DFT results

Task: estimate the HSE06+SOC result for holes in As$_{2}$Te$_{2}$Se in No. 166.
Answer: Seebeck coefficient α for a doping density of 1e+19/cm³ at 900 K 460 μV K⁻¹, Seebeck coefficient α for a doping density of 1e+20/cm³ at 900 K 309 μV K⁻¹ and Seebeck coefficient α for a doping density of 1e+21/cm³ at 900 K 138 μV K⁻¹